Simulation summary

Calculations on AlFe14Mn [Cmmm] with MACE-MPA-0 (machine-learned potential) yield a cell volume V (32 atoms) of 377.3 Å³.
With PBEsol, we obtain for Zn2HgSSe2 [Cm] a cell volume V of 279.8 Å³ and a number of atoms in the cell of 12.
With r2SCAN+U, we obtain for VCrFe2O6 [R3] a unit cell volume (hexagonal axes, 30 atoms) of 301.5 Å³ and a volume per atom of 10.05 Å³.
With PBEsol, we obtain for Al7InP8 [P-3m1] a unit-cell volume (16 atoms) of 264.5 Å³.